Task: estimate the HSE06@PBE result for GeBi2Sb2S7 in #156.
Answer: theoretical VBM–CBM gap 0.95 eV

Task: estimate the DD-r2SCANH with spin-orbit coupling result for Tl3VO4 in #173.
Answer: theoretical VBM–CBM gap 4.06 eV

Task: estimate the DD-RSH-CAM with spin-orbit coupling result for Cd5S4Cl2 in #8.
Answer: theoretical VBM–CBM gap 3.32 eV

Task: estimate the GW (G0W0@PBE) result for chlorargyrite (AgCl) (+1.5% uniaxial strain along [001]).
Answer: theoretical VBM–CBM gap 2.12 eV
In the lab, unstrained AgCl (Fm-3m) shows a band gap of 3.2 eV (298 K).